## Ni-Pt compound Ni₅Pt₇ (Pmmm)
DFT (r2SCAN) results
plasma frequency: 5.09 eV
rms Fermi velocity: 3.68 ×10⁵ m/s
resistivity times mean free path: 8.30 ×10⁻¹⁶ Ω m²
lowest plasma frequency: 4.09 eV
highest plasma frequency: 6.30 eV
resistivity times mean free path along best axis: 5.66 ×10⁻¹⁶ Ω m²